Computed values

r2SCAN+rVV10 predicts that PuInMgCl6 [P-31c, no. 163] has a magnetization of 0.22 T.
r2SCAN with spin–orbit coupling predicts that p-type carriers in SnCoCuS4 [Imma, no. 74] (remark: The undoped crystal's own electrons and holes change the coefficient by 10 μV/K or more up to 10¹⁹ per cm³ at 600 K and up to 10²⁰ at 900 K, and the second set's often at heavier doping and lower temperature too. Those values, of which some even have their sign reversed, hang on the gap, and on giving electrons and holes the same relaxation time. r2SCAN usually makes a gap too narrow) has a thermopower at 600 K for a doping level of 1e+18 cm⁻³ of -26 μV/K, a thermopower at 600 K for a doping level of 1e+19 cm⁻³ of 501 μV/K, a thermopower at 600 K for a doping level of 1e+20 cm⁻³ of 358 μV/K and a thermopower at 600 K for a doping level of 1e+21 cm⁻³ of 179 μV/K.
r2SCAN+rVV10 gives P6/mmm NbB2(10-11) on Pm-3n Nb3Au(110) a work of interfacial separation of 4.21 J m⁻², a shortest interatomic distance across the interface of 2.17 Å and a ΔΦ (NbB2 relative to Nb3Au) of 0.309 eV.
HSE06+D3(BJ) gives In4Se3S [R3m] (-1% uniaxial strain along [11-20]) a lowest zone-centre optic mode frequency (negative when imaginary) of 22.15 cm-1.
r2SCAN meta-GGA predicts that the Be2Zr2Mg (210) surface [P4/mbm, no. 127] has a surface energy γ of 1.9 J m⁻².
r2SCAN meta-GGA predicts that the InPt2Y (10-10) surface [P63/mmc, no. 194] (terminated by half a layer of In, with YPt2 beneath) has an outward displacement of the outermost In atoms relative to the slab centre of 0.00 Å.
r2SCAN+rVV10 gives the rhombohedral PtTe(0001)/cuprite Cu2O(111) interface (remark: this method failed a lab check: work of separation) a work of interfacial separation of 0.87 J m⁻².
r2SCAN meta-GGA predicts that spinel SnInCuS4 [Imma, no. 74] has a 11 component of the elastic stiffness tensor in Voigt notation of 140 GPa, a 12 component of the elastic stiffness tensor in Voigt notation of 37.2 GPa, a 13 component of the elastic stiffness tensor in Voigt notation of 64.5 GPa, a 22 component of the elastic stiffness tensor in Voigt notation of 129 GPa, a 23 component of the elastic stiffness tensor in Voigt notation of 63.3 GPa and a 33 component of the elastic stiffness tensor in Voigt notation of 108 GPa.
r2SCAN+rVV10 gives Hg2KO2I [P6222, no. 180] a specific isochoric heat capacity cv at T = 298 K of 0.221 kJ/(kg K).
MACE-MPA-0 (machine-learned potential) predicts that RuRb4O4 [C2/m, no. 12] has an incompressibility of 26 GPa.
HSE12 gives the Ti3HfC2N2 (11-20) surface [R3m, no. 160] (4.6 Å slab) a work function of 3.4 eV.
r2SCAN meta-GGA gives InAg2Ba2 [C2/m, no. 12] an electronic density of states at the Fermi level N(EF) of 0.53 per eV per atom.
r2SCAN meta-GGA gives Cd6Ba2Ge3 [P-62m, no. 189] an E_f of -0.4 eV atom⁻¹.
Boltzmann equation in r2SCAN+rVV10 gives K2As2P [Fmmm] a relative coherence contribution to the lattice thermal conductivity at 300 K (BTE, r2SCAN) of 15.00 %, a ratio of largest to smallest principal lattice thermal conductivity at 300 K from the phonon Boltzmann equation at the r²SCAN level of 1.19, a lattice thermal conductivity along the least conductive direction at 300 K (BTE, r2SCAN) of 0.80 W/(m·K), a mean fractional phonon linewidth at T = 300 K from r²SCAN Boltzmann transport calculations of 7.80 % and an average lattice thermal conductivity at 300 K (r2SCAN+rVV10) of 0.86 W/(m·K).
r2SCAN meta-GGA gives the In2RhGd (100) surface [Cmcm, no. 63] (In2RhGd-terminated, with In2RhGd beneath) a surface energy γ of 1.2 J m⁻².
r2SCAN meta-GGA predicts that Hg5MgSe4Te2 [P3m1, no. 156] has an average volume per atom of 31 A^3/atom.